Computed values

crystal	symmetry	theory	result
rock-salt cesium chloride	-	r2SCAN	cell volume V (Z = 4) 344.0 Å³; volume per atom 43.00 Å³
CaBi2S4	R-3m, no. 166	SevenNet-0+D3(BJ) (machine-learned potential)	cell volume V (hexagonal axes, 21 atoms) 519.1 Å³
bcc tantalum	-	r2SCAN	cell volume V 36.09 Å³; number of atoms in the cell 2; volume per atom 18.04 Å³
cubic calcium zirconate	-	LAK	cell volume V (Z = 1) 70.91 Å³; volume per atom 14.18 Å³